* Cd(BF4)I (space group C2/m): r²SCAN+rVV10 Cd 4d electron count per atom (filled states) 10, occupied Cd 4d band center relative to the valence band maximum -7.44 eV, B 2p electron count per atom (filled states) 0.8, occupied B 2p band center relative to the valence band maximum -6.99 eV, I 5p electron count per atom (filled states) 5.4, occupied I 5p band center relative to the valence band maximum -0.98 eV
* InAlP2(001) covered by TiN: DFT (r2SCAN) γ_int 1.63 J m-2
* Mn3FeSi4 (space group R3): DFT (r2SCAN) mean Bader atomic volume of manganese 10.6 Å^3, mean Bader atomic volume of iron 11.2 Å^3, mean Bader atomic volume of silicon 12.5 Å^3
* Cu2SnO3 (space group Imm2): DFT (r2SCAN) total DOS at the Fermi energy calculated with SOC 0.17 per eV per atom